Formula; Space group; Method; Result
perovskite BaSnO3; -; r2SCAN; magnetic moment 0.00 μB/formula unit
LaTiSbO6; P312; r2SCAN; magnetic moment 0.00 μB/formula unit
marcasite FeTe2; Pnnm; LDA; magnetic moment 0.00 μB per formula unit
MgTiO3; R-3c; r2SCAN; magnetic moment 0.00 μB/formula unit